Computed values

We ran r2SCAN on Mn2Fe5 (space group P-1) and found that its nearest neighbours (Fe–Fe) is 2.41 Å and its nearest neighbours (Mn–Fe) is 2.52 Å.
We ran r²SCAN+rVV10 on Cs3Ce3SnS8 (space group R-3m) and found that its electrons per atom (filled shells, Cs 5p) is 6.0, its band centre from the Fermi level (filled shells, Cs 5p) is -9.17 eV, its electrons per atom (filled shells, Ce 5d) is 1.8, its electrons per atom (filled shells, Ce 4f) is 1.0 and its electrons per atom (filled shells, Sn 5s) is 1.4.
We ran r2SCAN on orthorhombic SrSi6 (space group No. 63) and found that its plasma energy is 4.7 eV, its root mean square Fermi speed is 0.79 ×10⁶ m/s, its coupling weighted logarithmic mean phonon energy is 19 meV, its coupling weighted root mean square phonon energy is 28 meV, its lambda times mean square phonon energy is 370 meV² and its phonon energy below which half of lambda lies is 17 meV.
We ran r2SCAN on the 119Sn Mössbauer spectrum of Ba3In9Sn2 (space group Immm) and found that its isomer shift against CaSnO3 or SnO2 (Sn) is 2.54 mm/s, its quadrupole splitting (Sn) is 1.08 mm/s, its field gradient Vzz (Sn) is -12.8 ×10²¹ V/m² and its field gradient's asymmetry (Sn) is 0.32.
When monoclinic KHg5Cl11 (space group No. 12) is calculated with r²SCAN+rVV10, the electron mass (at 2° from the normal to the ab plane) is 0.29 m_e, the electron mass (along b) is 0.66 m_e and the electron mass (at 2° from a) is 0.76 m_e.
We ran r2SCAN on orthorhombic Ag2HgGeS2Se2 (space group No. 42) and found that its volume is 24.8 Å³/atom.
We ran PBEsol on monoclinic Hg2Pb2AsP2Sb (space group No. 5) (remark: without LO-TO splitting) and found that its highest zone-center phonon frequency is 275 cm-1.
When rhombohedral MgRh2IrO6 (space group No. 146) is calculated with r2SCAN, the energy above hull is 65 meV/atom, the cohesive energy is 4.95 eV/atom, the density is 8.17 g/cm³, the formation energy with spin-orbit coupling is -1.283 eV/atom and the cohesive energy with spin-orbit coupling is 4.85 eV/atom.
When C54 TiSi2 (space group Fddd) (-1.2% uniaxial strain along [001]) is calculated with PBEsol+DMFT, the calculated band gap is 0.00 eV. In the lab, unstrained TiSi2 (face-centred orthorhombic, Fddd) shows a band gap of 0 eV (a metal, no gap).
We ran r2SCAN on Nb2Ga3 (space group Fdd2) and found that its mean Bader charge (Nb) is 0.79 e and its mean Bader charge (Ga) is -0.53 e.
We ran r2SCAN on tetragonal Mg2PtAu (space group No. 123) and found that its states at Fermi level with spin-orbit coupling is 0.31 per eV per atom.
We ran HSE06 on Va_In in orthorhombic InAl4Sb5 (space group No. 44) (remark: further charges may be stable) and found that its transition level below conduction band (+1/-1) is 1.19 eV, its transition level below conduction band (-1/-2) is 1.11 eV, its transition level above valence band (-2/-3) is 0.97 eV and its transition level below conduction band (-2/-3) is 0.63 eV.
When hole carriers in monoclinic CaS3O10 (space group No. 14) is calculated with HSE06+SOC (remark: The holes are so heavy that they may hop rather than move in bands, which the calculation assumes), the highest power factor over relaxation time (300 K) is 3.3 ×10¹⁰ W/(m K² s), the highest power factor over relaxation time (600 K) is 3.2 ×10¹⁰ W/(m K² s) and the highest power factor over relaxation time (900 K) is 3.0 ×10¹⁰ W/(m K² s).
When DyCuAl (space group P-62m) is calculated with r2SCAN, the interband ε2 (3 eV) is 13 and the interband ε2 (5 eV) is 6.8.
We ran r²SCAN+SOC on Ca3PbH2 (space group Cmcm) (remark: The undoped crystal's own electrons and holes change the coefficient by 10 μV/K or more up to 10¹⁸ per cm³ at 300 K, up to 10¹⁹ at 600 K and up to 10²⁰ at 900 K, and the second set's often at heavier doping and lower temperature too. Those values, of which some even have their sign reversed, hang on the gap, and on giving electrons and holes the same relaxation time. r2SCAN usually makes a gap too narrow. HSE06 gives these bands a gap of 0.26 eV) and found that its undoped Seebeck coefficient (c, 300 K) is -281 μV/K, its undoped Seebeck coefficient (c, 600 K) is -210 μV/K and its undoped Seebeck coefficient (c, 900 K) is -183 μV/K.
When orthorhombic Fr2Mn2BrCl5 (space group No. 38) (+2.4% uniaxial strain along [100], other dimensions held) is calculated with RS-DDH (remark: not the ground state), the calculated band gap is 5.83 eV.